Calculated properties

PBEsol gives Co2Pt in C2/m (no spin) a cell length a of 8.002 Å, a unit-cell parameter b of 3.613 Å, a cell parameter along the c axis of 5.088 Å, a theoretical density of 14.84 g/cm³ and a mean NN distance of 2.497 Å.
HSE06 gives a random alloy of Ca0.754Sr0.246O in Fm-3m a calculated Eg^SOC of 5.13 eV, a calculated direct gap Eg^dir of 5.43 eV and a calculated bandgap bowing coefficient b of 0.25 eV.